Calculations on trigonal Pb3HfZr2O9 (space group P3m1) with DFT-r2SCAN yield a unit cell volume of 218.6 Å³, a number of atoms in the cell of 15 and a volume per atom of 14.57 Å³.

Calculations on orthorhombic BaLuCuS3 (space group Cmcm) with MACE-MPA-0 (machine-learned potential) yield a cell volume V of 541.0 Å³, a number of atoms in the cell of 24 and a volume per atom of 22.54 Å³.

With DFT-r2SCAN, we obtain for rhombohedral Ca3SiO5 (space group R3m) a volume of the unit cell (hexagonal axes, Z = 9) of 1031 Å³ and a volume per atom of 12.73 Å³.

With DFT (LDA), we obtain for AgCu2Al (space group I-4m2) a conventional cell volume (Z = 2) of 104.1 Å³.

Calculations on tetragonal FeNi2Rh (space group I4/mmm) with DFT-r2SCAN yield a cell volume (8 atoms) of 94.96 Å³ and a volume per atom of 11.87 Å³.

Calculations on SrCa3Au4P4 (space group C2/m) with r2SCAN+SOC yield a cell volume of 510.9 Å³, a number of formula units Z of 2 and a volume per atom of 21.29 Å³.

Calculations on tetragonal ordered Zn0.5Hg0.5S (space group P-4m2) with DFT-r2SCAN yield a conventional cell volume (4 atoms) of 90.45 Å³ and a volume per atom of 22.61 Å³.

Calculations on cubic ScAu2Zn (space group Fm-3m) with PET-MAD-S 1.6 (machine-learned potential) yield a unit cell volume of 277.4 Å³ and a number of formula units Z of 4.

Calculations on antifluorite Li2Se (space group Fm-3m) with DFT-PBEsol yield a cell volume V (Z = 4) of 211.0 Å³.

With DFT-HSE06, we obtain for BeCd3Te4 (space group I-42m) a cell volume V of 504.1 Å³ and a number of atoms in the cell of 16.

Calculations on tetragonal FeMoO4 (space group I41md) with r2SCAN+U yield a unit cell volume of 262.1 Å³ and a number of formula units Z of 4.

Calculations on Rb2Ag2Zn (space group R-3m) with DFT-r2SCAN yield a conventional cell volume (hexagonal axes, 15 atoms) of 609.5 Å³.

Calculations on tetragonal La3Mg4Y (space group P4/mmm) with WC yield a conventional cell volume of 232.5 Å³, a number of atoms in the cell of 8 and a volume per atom of 29.07 Å³.

Calculations on monoclinic Ni3In2Te2 (space group C2/m) with PET-OMat-S (machine-learned potential) yield a cell volume V (Z = 2) of 276.5 Å³.

With DFT-r2SCAN, we obtain for kagome CoSn a unit cell volume of 102.7 Å³ and a number of atoms in the cell of 6.

Calculations on monoclinic ordered Ga0.25Al0.75N (space group Cc) with DFT-PBEsol yield a volume of the conventional unit cell (32 atoms) of 342.0 Å³.

Calculations on cubic Nd3Mg (space group Fm-3m) with DFT-PBE yield a unit cell volume of 518.2 Å³, a number of atoms in the cell of 16 and a volume per atom of 32.39 Å³.

With PET-OMat-S+D3(BJ) (machine-learned potential), we obtain for hexagonal Hg3AsSe3SI (space group P63mc) a volume of the unit cell of 498.1 Å³ and a number of atoms in the cell of 18.

Calculations on L12 PdPt3 with DFT-r2SCAN yield a conventional cell volume (Z = 1) of 60.81 Å³.

Calculations on tetragonal CaMnSn (space group P4/nmm) with CHGNet 0.3.0 (machine-learned potential) (remark: not the ground state) yield a unit-cell volume of 150.3 Å³, a number of formula units Z of 2 and a volume per atom of 25.05 Å³.

Calculations on rhombohedral PtGe (space group R-3m) with AM05 yield a unit-cell volume (hexagonal axes) of 207.6 Å³ and a number of atoms in the cell of 12.

With DFT-PBEsol, we obtain for triclinic Ba2BiNbO6 (space group P-1) a unit cell volume of 154.9 Å³, a number of atoms in the cell of 10 and a volume per atom of 15.49 Å³.

Calculations on trigonal LaTiO3 (space group P3m1) with DFT-PBE yield a volume of the conventional unit cell (Z = 1) of 67.74 Å³.

With DFT-r2SCAN, we obtain for triclinic MnIn8(PF6)7F6 (space group P1) a volume of the unit cell of 951.0 Å³, a number of atoms in the cell of 64 and a volume per atom of 14.86 Å³.

With PBE+U, we obtain for monoclinic Cu2ScAlO4 (space group C2/m) a cell volume V (Z = 2) of 187.4 Å³.

With r2SCAN+U, we obtain for monoclinic CoScF6 (space group P21/c) a unit-cell volume (16 atoms) of 215.7 Å³.

Calculations on orthorhombic K2NiAs2 (space group Cmcm) with DFT-PBE yield a conventional cell volume of 567.2 Å³ and a number of formula units Z of 4.

With DFT-PBEsol, we obtain for hexagonal CdCo6Ge6 (space group P6/mmm) a unit cell volume (Z = 1) of 168.1 Å³.

Calculations on PtSn2Nb2S10 (space group Cm) with r2SCAN+rVV10 yield a conventional cell volume of 656.6 Å³, a number of formula units Z of 2 and a volume per atom of 21.89 Å³.

With PET-OMat-S (machine-learned potential), we obtain for monoclinic TaAg2In (space group P2/m) a volume of the unit cell (Z = 1) of 76.15 Å³ and a volume per atom of 19.04 Å³.

Calculations on GeSb2S2Te2 (space group R3m) with DFT (LDA) yield a cell volume V (hexagonal axes, Z = 3) of 537.9 Å³.

With MACE-MPA-0 (machine-learned potential), we obtain for orthorhombic ordered In0.8Al0.2P0.4Sb0.6 (space group Imm2) a volume of the unit cell (20 atoms) of 609.4 Å³ and a volume per atom of 30.47 Å³.